Calculated properties

| compound | symmetry | case | method | result |
|---|---|---|---|---|
| Co₂Ge₂Pr | I4/mmm, tetragonal | - | r²SCAN | S_vib at 50 K 13.0 J/(mol K); S_vib at 100 K 50.5 J/(mol K); S_vib at 200 K 115.5 J/(mol K); S_vib at 298 K 160.5 J/(mol K); S_vib at 600 K 245.0 J/(mol K); S_vib at 1000 K 308.0 J/(mol K) |
| β-B₂HfO₅ | - | - | r²SCAN | S_vib at 50 K 3.2 J/(mol K); S_vib at 100 K 16.0 J/(mol K); S_vib at 200 K 50.4 J/(mol K); S_vib at 298 K 86.4 J/(mol K); S_vib at 600 K 183.2 J/(mol K); S_vib at 1000 K 273.6 J/(mol K) |
| AsO₄Sc | P2₁/c, monoclinic | - | GGA-PBEsol | lowest zone-center optical phonon frequency (negative if imaginary) 104.2 cm-1; average ε_∞ 4.996; linear CTE α_avg (300 K) 3.585 ppm/°C; macroscopic Grüneisen parameter at 300 K 0.720; C_p at 300 K 108.42 J/(mol K); S at 298.15 K 95.58 J/(mol K) |
| AlCo₄La | Cmmm, orthorhombic | - | PBEsol+DMFT | linear specific heat coefficient γ 104.40 mJ/(mol K²) |
| URuSb | P-62m | - | r²SCAN | cohesive energy (E_coh) 5.28 eV/atom; DOS at the Fermi level 0.65 per eV per atom; unrenormalised electronic heat capacity coefficient 4.62 mJ/(mol K²); D_calc 12.08 g/cm3; SOC-corrected formation energy -0.520 eV/atom |
| LaAuIn3 | I4mm | - | r²SCAN | energy above hull (E_hull) 0.0 meV/atom; cohesive energy (E_coh) 3.53 eV/atom; DOS at the Fermi level 0.28 per eV per atom; unrenormalised electronic heat capacity coefficient 3.30 mJ/(mol K²); D_calc 8.87 g/cm3; SOC-corrected formation energy -0.635 eV/atom |
| Nb14InSn | Cmmm | - | r²SCAN | energy above hull (E_hull) 28 meV/atom; cohesive energy (E_coh) 6.03 eV/atom; DOS at the Fermi level 1.04 per eV per atom; unrenormalised electronic heat capacity coefficient 39.2 mJ/(mol K²); D_calc 8.66 g/cm3; SOC-corrected formation energy -0.051 eV/atom |
| FePTi | P-62m, hexagonal | - | PBEsol+DMFT | linear specific heat coefficient γ 9.129 mJ/(mol K²) |
| Na₅O₁₂Pu₃ | P-62m, hexagonal | - | r²SCAN+U | energy above hull (E_hull) 34 meV/atom; DOS at the Fermi level 0.05 per eV per atom; unrenormalised electronic heat capacity coefficient 2.2 mJ/(mol K²); D_calc 6.30 g/cm3; density of states at the Fermi level with spin-orbit coupling 0.06 per eV per atom |
| AgBa₈Pt₂Rh | P2/m, monoclinic | - | r²SCAN | energy above hull (E_hull) 18 meV/atom; cohesive energy (E_coh) 3.46 eV/atom; DOS at the Fermi level 0.35 per eV per atom; unrenormalised electronic heat capacity coefficient 9.7 mJ/(mol K²); D_calc 5.25 g/cm3; SOC-corrected formation energy -0.438 eV/atom |
| MoS₄Ta | P-6m2, hexagonal | -1% uniaxial strain along [0001] | PBEsol+DMFT | linear specific heat coefficient γ 5.928 mJ/(mol K²) |
| GaPtZr₆ | Pm-3, cubic | - | r²SCAN | energy above hull (E_hull) 42 meV/atom; cohesive energy (E_coh) 5.80 eV/atom; DOS at the Fermi level 1.13 per eV per atom; unrenormalised electronic heat capacity coefficient 21.20 mJ/(mol K²); D_calc 8.27 g/cm3; SOC-corrected formation energy -0.474 eV/atom |